Calculated properties

r2SCAN meta-GGA run on Mg2HgCdS4 [I-42m] finished: constant-volume heat capacity (Cv, 50 K) = 56.0 J/(mol K), constant-volume heat capacity (Cv, 100 K) = 106.4 J/(mol K), constant-volume heat capacity (Cv, 200 K) = 161.6 J/(mol K), constant-volume heat capacity (Cv, 298 K) = 180.8 J/(mol K), constant-volume heat capacity (Cv, 600 K) = 194.4 J/(mol K), constant-volume heat capacity (Cv, 1000 K) = 197.6 J/(mol K)
PET-OMAD-S (machine-learned potential) run on YCaS₂ [P4/mmm] finished: 298.15 K entropy = 112.80 J/(mol K)
PBEsol+DMFT at 600 K with a fixed double counting run on CoVB₃ [Cmcm] finished: DMFT magnetic-ion character of the band-edge states (lesser of the two edge values, 0 if there is no gap or a broad band defines it) = 0.00 %, electronic heat capacity coefficient by DMFT = 5.25 mJ/(mol K²)
r2SCAN meta-GGA run on Ta₃YC₄ [Cmmm] finished: energy above the convex hull = 35 meV/atom, E_coh per atom = 7.94 eV atom⁻¹, total density of states (TDOS) at EF = 0.27 per eV per atom, Sommerfeld parameter γ from the bare DOS at EF = 5.20 mJ/(mol K²), mass per unit volume = 11.74 g/cc, DFT+SOC formation energy = -0.632 eV atom⁻¹